Simulation summary

With r2SCAN meta-GGA, we obtain for ZrCo$_2$Al$_5$ (I4/mmm) a modulus of rigidity of 99.5 GPa, a tensile modulus of 239 GPa, a Poisson's ratio of 0.20, a density of 4.99 g cm⁻³, an inverse volume compressibility of 132 GPa and an A$_U$ of 0.19.
With r2SCAN meta-GGA, we obtain for a (1 1 0) slab of A15 Nb$_3$Pt (Pm-3n) a surface formation energy of 2.7 J/m².
With a dielectric-dependent hybrid + SOC, we obtain for the LaAl$_{0.75}$Y$_{0.25}$O$_3$–KNbO$_3$ heterointerface grown on SrTiO$_3$(001) (remark: this method failed a lab check: barrier for electrons) an E$_c$(second layer) - E$_c$(first layer) of -3.413 eV.
Calculations on LiCoSbO4 (Imma) with r2SCAN meta-GGA yield a V/N of 11 A^3/atom.
With r2SCAN+rVV10, we obtain for FeC$_3$O$_3$S (P-1) a ΔE$_f$ of -0.7 eV atom⁻¹.
Calculations on a (1 0 0) slab of strontium digermanide (Pnma) (Sr termination above Ge, from the bulk band edges) with HSE06 hybrid DFT yield a surface EA of 2.7 eV.
With r2SCAN+rVV10 with HSE06 band edges, we obtain for a monoclinic HfSe$_3$(001)/chalcopyrite AgInTe$_2$(110) stack an E$_v$(film) - E$_v$(substrate) of -0.324 eV and an E$_c$(film) - E$_c$(substrate) of -0.294 eV.
With GGA-PBEsol, we obtain for In$_2$SnS (P1) a density of electronic states g(E) within roughly 0.4 eV on either side of the Fermi level of 0.245 states/eV per atom and a configurational energy (I-42d ordering taken as zero) of 47.87 meV/atom.
With r2SCAN meta-GGA, we obtain for Y$_2$MgZrO (P4/mmm) a V/N of 21 A^3/atom.
With r2SCAN shifted to the HSE06 gap, we obtain for K$_2$NaScO$_3$ (Cmme) a zero-frequency electronic refractive index of 1.67, an optical permittivity ε$_{opt}$ of 2.79, a refractive index at 589 nm of 1.70, a Δn (long-wavelength limit) of 0.042, a birefringence Δn at 589 nm of 0.047 and a reciprocal dispersive power of 33.
With HSE06 hybrid DFT, we obtain for Si on Hf's site next to a vacancy of Hf in HfO2 (Pca21) (remark: Si_Hf–v_Hf(-4) may not be converged; shallow levels aren't counted) a minimum stable defect charge q of -4 e.
Calculations on Ni$_7$Ir (Fm-3m) with r2SCAN meta-GGA yield a distance between the nearest nickel and iridium atoms of 2.51 angstrom and a minimum Ni–Ni interatomic distance of 2.51 angstrom.
Calculations on a (1 0 1) slab of bismuth triselenide (P2$_1$/m) (Bi$_2$Se$_3$ termination above Bi$_2$Se$_3$, from the bulk band edges) with r2SCAN+rVV10 yield a surface EA of 4.2 eV.
Calculations on Pd$_5$CuAu$_6$ (Cmmm) with r2SCAN meta-GGA yield a reflectivity (450 nm) of 52 %, a reflectivity (550 nm) of 60 %, a reflectivity (633 nm) of 65 % and a reflectivity (650 nm) of 66 %.
With r2SCAN+rVV10, we obtain for C$_5$H$_6$ClN$_3$ (P2$_1$/c) a formation energy relative to the convex hull of 318 meV/atom, a cohesive energy E$_c$ of 4.59 eV atom⁻¹ and a density of 1.66 g cm⁻³.
Calculations on KNa2P3O6N3H3·2H2O (P-1) with r2SCAN meta-GGA yield a number of 2p electrons per nitrogen atom in filled states of 4.4, a band center ε_2p − E$_{VBM}$ of occupied N states of -4.07 eV, a number of 1s electrons per hydrogen atom in filled states of 0.4 and a band center ε_1s − E$_{VBM}$ of occupied H states of -6.73 eV.
With r2SCAN meta-GGA, we obtain for a (0 0 1) slab of Ag$_2$ZnF$_5$ (Cc) (F termination above Ag) a mean surface excess energy per unit area of 0.41 J/m² and a mean direction-averaged surface stress (tensile positive) of 0.5 N/m.
Calculations on LiPtH (P4/mmm) with r2SCAN meta-GGA yield a ΔE$_f$ of -0.4 eV atom⁻¹.
Calculations on a chromium dopant on a tellurium site in YAlTeO$_6$ (P-31c) with r2SCAN with HSE06 band edges (remark: further charges may be stable) yield an unpaired electron number in the q = +1 state of 1, an unpaired electron number in the q = 0 state of 0.00, an unpaired electron number in the q = -1 state of 1, an unpaired electron number in the q = -2 state of 2 and an unpaired electron number in the q = -3 state of 3.
Calculations on zinc metastannate (R32) with GGA-PBEsol yield a lowest ω$_{opt}$(Γ) (< 0 if imaginary) of 95.10 cm⁻¹.
With HSE06 hybrid DFT, we obtain for LuZrTi$_2$P$_2$ (I4mm) (-0.75% biaxial strain parallel to (001)) a density of electronic states g(E) within roughly 0.2 eV on either side of the Fermi level of 0.454 states/eV per atom, an energy relative to the unstrained structure of 1.756 meV/atom and an average in-plane normal stress (+ tensile, − compressive) of -2.346 GPa.
With r2SCAN+rVV10 shifted to the HSE06 gap, we obtain for SiCH2Cl3 (P21/c) a zero-frequency electronic refractive index of 1.67, an optical permittivity ε$_{opt}$ of 2.79, a refractive index at 589 nm of 1.69, a Δn (long-wavelength limit) of 0.033, a birefringence Δn at 589 nm of 0.035 and a reciprocal dispersive power of 51.
Calculations on neutral antisite tin on the titanium sublattice (next to 1 Sn and 11 Ti) in Ti$_8$Sn (I4/mmm) (simulation box of 27 atoms) with AM05 yield a density of electronic states g(E) within roughly 0.4 eV on either side of the Fermi level of 1.301 states/eV per atom.
Calculations on Na$_2$CdTe$_2$ (Ibam) with r2SCAN+rVV10 yield a density of 4.48 g cm⁻³, an E$_{hull}$ (compound itself excluded from the hull) of 27 meV/atom and a cohesive energy E$_c$ of 2.58 eV atom⁻¹.